DFT results

Task: estimate the DFT-r2SCAN result for GaZnScCa in F-43m.
Answer: energy above hull 85 meV/atom, cohesive energy 3.01 eV/atom, states at Fermi level 0.46 per eV per atom, unenhanced Sommerfeld coefficient 4.36 mJ/(mol K²) and density 4.34 g/cm³

Q: What does DFT-r2SCAN give for Ag2CuBrCl3 in R-3m?
A: The energy above hull is 48 meV/atom, the cohesive energy is 2.71 eV/atom, the states at Fermi level is 0.63 per eV per atom, the unenhanced Sommerfeld coefficient is 10.36 mJ/(mol K²) and the density is 4.82 g/cm³.